First-principles data

DFT (r2SCAN) run on Pt4TlAs4P2 (Cc) finished: volume of the unit cell = 824.1 Å³, number of formula units Z = 4
GFN1-xTB (tight binding) run on SiGe (P63/mmc) finished: volume of the unit cell = 74.51 Å³, number of atoms in the cell = 4
DFT (PBEsol) run on Cu2GaBTeSe3 (P1) finished: volume of the unit cell (8 atoms) = 160.8 Å³
hybrid DFT (HSE06) run on Li2CdSnSe2Te2 (C2) finished: volume of the unit cell (16 atoms) = 469.0 Å³
vdW-DF2 run on CdSnAs2 (P-4m2) finished: volume of the unit cell (Z = 1) = 129.4 Å³
DFT (PBEsol) run on Pb2SSe (R-3m) finished: volume of the unit cell (hexagonal axes, 12 atoms) = 324.4 Å³
TM run on Pd2CuAl (Fmmm) finished: volume of the unit cell (Z = 4) = 215.0 Å³
r2SCAN+rVV10 run on AlSbSiB3N3Te (P3) finished: volume of the unit cell = 189.1 Å³, number of atoms in the cell = 10